First-principles data

Formula & Space group & Method & Result \\
\hline
Al$_3$Ga$_2$Hf$_2$ & C2/m & r²SCAN & interband ε2 (3 eV) 22; interband ε2 (5 eV) 12 \\
ScCo4Zn & F-43m & r²SCAN & interband ε2 (3 eV) 13; interband ε2 (5 eV) 9.7 \\
In$_3$Te$_4$ & C2/m & r2SCAN+rVV10 & interband ε2 (0.5 eV) 8.2; interband ε2 (0.75 eV) 5.8; interband ε2 (1 eV) 9.2; interband ε2 (1.25 eV) 12; interband ε2 (1.5 eV) 15; interband ε2 (2 eV) 12 \\
B$_2$Ta$_2$V & P4/mbm & r²SCAN & interband ε2 (0.5 eV) 44; interband ε2 (0.75 eV) 39; interband ε2 (1 eV) 38; interband ε2 (1.25 eV) 30; interband ε2 (1.5 eV) 26; interband ε2 (2 eV) 22 \\
Fe$_2$GaMn & Immm & r²SCAN & interband ε2 (3 eV) 12; interband ε2 (5 eV) 6.8 \\
SrIrZnSn & R3m & r²SCAN & interband ε2 (3 eV) 4.9; interband ε2 (5 eV) 5.7 \\
CoGa$_2$Ni & P4/mmm & r²SCAN & interband ε2 (3 eV) 9.7; interband ε2 (5 eV) 11 \\
ordered Ga$_{0.3}$Al$_{0.7}$ & C2/m & r²SCAN & interband ε2 (0.5 eV) 167; interband ε2 (0.75 eV) 65; interband ε2 (1 eV) 36; interband ε2 (1.25 eV) 29; interband ε2 (1.5 eV) 50; interband ε2 (2 eV) 24 \\
C$_4$NiZr$_6$ & Cmcm & r²SCAN & interband ε2 (3 eV) 13; interband ε2 (5 eV) 9.1 \\
AgCu$_6$ & I4/mmm & r²SCAN & interband ε2 (0.5 eV) 21; interband ε2 (0.75 eV) 5.0; interband ε2 (1 eV) 1.9; interband ε2 (1.25 eV) 0.95; interband ε2 (1.5 eV) 0.63; interband ε2 (2 eV) 6.8 \\
AsMnPdPt$_4$ & P4/mmm & r²SCAN & interband ε2 (0.5 eV) 28; interband ε2 (0.75 eV) 25; interband ε2 (1 eV) 25; interband ε2 (1.25 eV) 30; interband ε2 (1.5 eV) 38; interband ε2 (2 eV) 30 \\
Ce$_2$MnN$_3$ & Immm & r²SCAN & interband ε2 (3 eV) 9.7; interband ε2 (5 eV) 6.5 \\